DFT results

Q: What does r²SCAN+rVV10 give for CdMoTeO6 [P-421m]?
A: The Mo–O nearest-neighbor distance is 1.71 Å, the Te–O nearest-neighbor distance is 1.89 Å and the Cd–O nearest-neighbor distance is 2.22 Å.

Q: What does LDA give for CF4 phase II?
A: The computed bandgap is 9.58 eV.

Task: estimate the PBEsol result for ZrSiC2 [P3m1] (-1.2% biaxial strain parallel to (0001)).
Answer: computed Eg (direct) 0.585 eV

Q: What does r²SCAN give for NiAuTe [F-43m] (remark: without LO-TO splitting)?
A: The highest optical phonon frequency at Γ is 172 1/cm.

Q: What does r²SCAN+rVV10 give for MgPd(100)/tetragonal BaTiO3(100)?
A: The shortest nearest-neighbor distance across the interface is 2.00 Å and the interfacial dipole is -1.18 eV.

Task: estimate the r²SCAN with spin–orbit coupling result for conduction electrons in chalcopyrite BeSnAs2 (remark: The undoped crystal's own electrons and holes change the coefficient by 10 μV/K or more up to 10¹⁸ per cm³ at 900 K, and the second set's often at heavier doping and lower temperature too. Those values hang on the gap, and on giving electrons and holes the same relaxation time. r2SCAN usually makes a gap too narrow. HSE06 gives these bands a gap of 1.22 eV).
Answer: Seebeck coefficient S at T = 900 K and doping concentration 1e+18 cm⁻³ -556 uV/K, Seebeck coefficient S at T = 900 K and doping concentration 1e+19 cm⁻³ -444 uV/K, Seebeck coefficient S at T = 900 K and doping concentration 1e+20 cm⁻³ -263 uV/K and Seebeck coefficient S at T = 900 K and doping concentration 1e+21 cm⁻³ -135 uV/K

Q: What does r²SCAN+rVV10 with HSE06 band edges give for a cubic C(100)/Ag2BaSnS4(001) heterostructure?
A: The valence band discontinuity ΔEv (positive if higher in the film) is -0.85 eV and the conduction band discontinuity ΔEc (positive if higher in the film) is 3.14 eV.

Task: estimate the r²SCAN result for Sr2Cu(BO3)2 [C2/m].
Answer: F_vib(50 K) 86 meV per atom, F_vib(100 K) 84 meV per atom, F_vib(200 K) 75 meV per atom, F_vib(298 K) 58 meV per atom, F_vib(600 K) -25 meV per atom and F_vib(1000 K) -187 meV per atom

Q: What does r²SCAN give for MgGa2SnO6 [R3]?
A: The formation enthalpy is -2.18 eV per atom.

Task: estimate the r²SCAN result for Cu5Au3Zn3 [Cm].
Answer: computed band gap in the presence of spin-orbit coupling 0.00 eV

Task: estimate the HSE06 result for RbLiThS3 [Cmcm].
Answer: computed bandgap 3.75 eV

Task: estimate the r²SCAN result for ZrTa3Ru4 [Pmmm].
Answer: computed band gap in the presence of spin-orbit coupling 0.00 eV

Q: What does r²SCAN+rVV10 give for RaPdCl6 [R-3m]?
A: The formation enthalpy is -1.48 eV per atom.

Q: What does r²SCAN give for ScFe6In6 [Immm]?
A: The mean Bader effective charge QB of Sc is 1.47 e, the mean Bader effective charge QB of Fe is -0.07 e and the mean Bader effective charge QB of In is -0.17 e.

Q: What does BEEF-vdW give for Cu2AuBiSe4 [I-42m]?
A: The volume is 26.3 Å³/atom.

Task: estimate the HSE06 result for Y3CNS [P3m1].
Answer: magnetic moment per atom 0.00 μB/atom

Task: estimate the r²SCAN result for Ti2Mo5 [R-3m].
Answer: imaginary part of the dielectric constant due to interband transitions at 3 eV 20 and imaginary part of the dielectric constant due to interband transitions at 5 eV 16

Q: What does r²SCAN give for Y6GeSi2S3 [C2/m]?
A: The imaginary part of the dielectric constant due to interband transitions at 0.5 eV is 20, the imaginary part of the dielectric constant due to interband transitions at 0.75 eV is 14, the imaginary part of the dielectric constant due to interband transitions at 1 eV is 13, the imaginary part of the dielectric constant due to interband transitions at 1.25 eV is 14, the imaginary part of the dielectric constant due to interband transitions at 1.5 eV is 13 and the imaginary part of the dielectric constant due to interband transitions at 2 eV is 9.3.

Task: estimate the PBEsol result for Ba3MgO [Pm-3m].
Answer: volume 33.2 Å³/atom

Task: estimate the r²SCAN result for ordered Ba0.5Sr0.5Ni2Sn [P-6m2].
Answer: bulk modulus B0 67 GPa

Task: estimate the r²SCAN result for La3NiSn3Ge2 [P-62m].
Answer: Ni–Sn nearest-neighbor distance 2.83 Å, Sn–Ge nearest-neighbor distance 3.02 Å and La–Ni nearest-neighbor distance 3.03 Å

Q: What does r²SCAN give for Sc2Ni6P5 [I4/mmm]?
A: The hyperbolic bandwidth is 0.00 eV and the mean imaginary dielectric constant ε₂ due to interband transitions at wavelengths of 800 to 2500 nm is 29.

Q: What does LDA give for Sr2ScSbO6 [Fm-3m]?
A: The one-third of the trace of the high-frequency dielectric tensor is 4.197, the polarization-averaged long-wavelength refractive index is 2.049 and the double refraction (ne − no) is 0.000.

Q: What does r²SCAN give for Ti2PdIn [P4/mmm]?
A: The width of the magnon spectrum is 449 meV.